Computed values

rhombohedral Ba₃La₄O₉ (No. 146) was studied in HSE06 with spin-orbit coupling where it matters, over all directions, where its mean electron mass equals 0.59 electron masses.
Within PBEsol, Cu_Co in monoclinic NaGdCoWO₆ (No. 4) (1/4 substitution) is found to have a lattice constant a of 5.351 Å, a lattice constant b of 5.493 Å, a lattice constant c of 7.728 Å, a mean distance from the doped site to its 6 nearest neighbours of 2.096 Å and a change in volume per atom of 0.446 %.
Within r2SCAN+rVV10, rhombohedral La₇CoCl₁₂ (No. 148) is found to have a volume of 33 Å³ per atom.
Within HSE06, monoclinic lanthanum(III) molybdate (No. 15) is found to have an electronic permittivity of 3.64, a refractive index of 1.91, a birefringence of 0.012, a reflectance below the gap of 0.097 and an electronic polarisability of 28.9 Å³ per formula unit.
Within HSE06, monoclinic cesium indium pyrophosphate (No. 14) is found to have a calculated band gap of 6.0 eV.
Within r2SCAN, the (10-1) surface of KTlHfTiTe4 (P2/m) is found to have a surface energy of 0.3 J/m².
NiTiO3 (P1) was studied in HSE06, where its calculated band gap equals 3.0 eV.
Interstitial Li in Li7NbO6 (R3) was studied in r2SCAN with HSE06 band edges (remark: further charges may be stable; The perfect crystal gains by a distortion that a defect or a carrier set off in another calculation, so it is probably unstable at 0 K, and these numbers are for the undistorted form), where its emission width at 300 K (hole capture at charge 0) equals 0.74 eV.
Neutral V_Sr (13-fold site) in tetragonal Sr₄ZnIn (No. 123) (supercell of 24 atoms) was studied in r2SCAN, where its density of states within about 0.4 eV of the Fermi level equals 0.843 states/eV per atom.
the Be₂C(111) (Fm3̄m)/KErS₂(0001) (R3̄m) interface was studied in r2SCAN+rVV10 with HSE06 band edges (remark: 4f levels left out), where its valence offset (film less substrate) equals -1.11 eV and its conduction offset (film less substrate) equals -2.40 eV.
monoclinic InAl₃SbAs₃ (No. 6) was studied in HSE06 (remark: without LO-TO splitting), where its top optical phonon equals 357 cm⁻¹.
Within r2SCAN+SOC, LiCdTeI (R3m) is found to have a valence spin splitting of 0.00 meV, a conduction spin splitting of 8 meV and a conduction spin splitting coefficient α of 0.50 eV Å.